DFT results

Q: What does Stillinger-Weber (force field) give for Cd$_{3}$HgTe$_{4}$ in No. 7?
A: The conventional cell volume is 542.6 Å³, the number of atoms in the cell is 16 and the volume per atom is 33.91 Å³.